| crystal | symmetry | case | theory | remark | result |
|---|---|---|---|---|---|
| monolayer GaTe on Mo(111) | - | - | r2SCAN+rVV10 with HSE06 band edges | the sheet didn't stay whole; this method failed a lab check: a barrier's change between two contacts, against spectra | Schottky barrier Φ<sub>n</sub> 1.221 eV; Schottky barrier Φ<sub>p</sub> 0.902 eV |
| Ba<sub>8</sub>PtAu<sub>3</sub> | C222 | - | DFT (r2SCAN) | - | elastic constant C<sub>11</sub> 24.3 GPa; elastic constant C<sub>12</sub> 8.4 GPa; elastic constant C<sub>13</sub> 11.8 GPa; elastic constant C<sub>22</sub> 20.9 GPa; elastic constant C<sub>23</sub> 8.7 GPa; elastic constant C<sub>33</sub> 31.0 GPa |
| Lu3Ni8Al | P63/mmc | - | DFT (r2SCAN) | - | D(E<sub>F</sub>) 0.72 per eV per atom |
| Bi3In5S12 | C2/m | Bi on In's site, site 2c at 0 0 0.5, in the growth that favours it most | r2SCAN with HSE06 band edges | further charges may be stable | defect formation energy at mid-gap 0.25 eV |
| LuAl2N3 | Imm2 | - | HSEsol | - | cell volume per atom 12.1 Å³ per atom |
| Pb2CdSnTe4 | P4mm | -0.8% biaxial strain in the (110) plane | DFT (r2SCAN) | - | lattice constant a 4.519 angstrom; length of lattice vector c 12.60 angstrom; calculated density 7.457 g/cm³; avg. NN distance r<sub>NN</sub> 3.067 angstrom; shortest Pb–neighbor distance in the first coordination shell 3.169 angstrom; first-shell Pb bond distance (max.) 3.342 angstrom |
| CuNiFeF<sub>6</sub> | P4<sub>2</sub>nm | at a temperature of 300 K | r2SCAN+U | - | median heat-carrier MFP 7.8 nm; median phonon group velocity (heat-carrying modes) 2.7 km/s; median heat-carrier lifetime 2.6 ps |
| Rh<sub>4</sub>Pt | Immm | - | DFT (r2SCAN) | - | DOS(E<sub>F</sub>) (with SOC) 1.34 per eV per atom; cohesion energy calculated with SO coupling 5.25 eV/atom |
| Sr<sub>3</sub>Au<sub>11</sub> | Immm | - | DFT (r2SCAN) | metallic, and in good metals electrons carry most of the heat | ratio of bulk to shear moduli (K/G) 4.13; longitudinal speed of sound 2.97 km/s; shear sound velocity 1.27 km/s; average acoustic velocity 1.44 km/s; Debye temperature 152 K; amorphous limit of the lattice thermal conductivity 0.39 W/mK |
| Sc6PtCu5 | Cmmm | - | DFT (r2SCAN) | - | DOS(E<sub>F</sub>) (with SOC) 0.59 per eV per atom; cohesion energy calculated with SO coupling 4.52 eV/atom |
| BaLaCoO<sub>4</sub> | Cm | - | r2SCAN+U | - | elastic constant C<sub>11</sub> 215 GPa; elastic constant C<sub>12</sub> 72.5 GPa; elastic constant C<sub>13</sub> 105 GPa; elastic constant C<sub>22</sub> 217 GPa; elastic constant C<sub>23</sub> 103 GPa; elastic constant C<sub>33</sub> 176 GPa |
| VCr3Ga2C2 | P3m1 | - | DFT (r2SCAN) | - | ΔH<sub>f</sub> -0.21 eV/atom |
| VPd<sub>2</sub>Ag | P4/mmm | - | DFT (PBEsol) | - | cell volume per atom 14.6 Å³ per atom |
| BaHfSnTe₅ | P2₁/m, no. 11 | - | DFT (r2SCAN) | - | cell volume per atom 37.5 Å³ per atom |
| Ba<sub>2</sub>MgB<sub>6</sub>O<sub>12</sub> | R-3 | magnesium monovacancy (VMg) | r2SCAN with HSE06 band edges | - | ZPL energy for electron capture by the -1 charge state 4.84 eV; Franck–Condon shift for electron capture at charge -1 1.49 eV; mean phonon energy E<sub>ph</sub> for capture of an electron by the -1 charge state 105 meV; classical NMP barrier (e⁻ capture, initial charge state -1) 1.88 eV; free-to-bound emission peak (radiative electron capture, initial q = -1) 3.35 eV; spectral width of the emission at T = 300 K (e⁻ capture, initial q = -1) 0.95 eV |
| Ge4TeSe3 | R3m | - | r2SCAN with spin–orbit coupling | The undoped crystal's own electrons and holes change the coefficient by 10 μV/K or more up to 10¹⁸ per cm³ at 300 K, up to 10¹⁹ at 600 K and up to 10²⁰ at 900 K, and the second set's often at heavier doping and lower temperature too. Those values hang on the gap, and on giving electrons and holes the same relaxation time. r2SCAN usually makes a gap too narrow. HSE06 gives these bands a gap of 0.21 eV | σ<sub>aa</sub>/τ at zero doping and T = 300 K 0.13 ×10¹⁸ per Ω m s; σ<sub>aa</sub>/τ at zero doping and T = 600 K 1.2 ×10¹⁸ per Ω m s; σ<sub>aa</sub>/τ at zero doping and T = 900 K 3.6 ×10¹⁸ per Ω m s; intrinsic c-axis conductivity per unit relaxation time (σ<sub>c</sub>/τ) at T = 300 K 0.16 ×10¹⁸ per Ω m s; intrinsic c-axis conductivity per unit relaxation time (σ<sub>c</sub>/τ) at T = 600 K 1.4 ×10¹⁸ per Ω m s; intrinsic c-axis conductivity per unit relaxation time (σ<sub>c</sub>/τ) at T = 900 K 4.1 ×10¹⁸ per Ω m s |